| crystal | space group | case | theory | maximum distance from K to its first-shell neighbors [Å] | mean lateral strain ε<sub>lat</sub> [%] |
|---|---|---|---|---|---|
| Br<sub>4</sub>Fr<sub>3</sub>K | Cmmm, orthorhombic | -3% [010] uniaxial strain | HSE06 | 3.541 | 0.438 |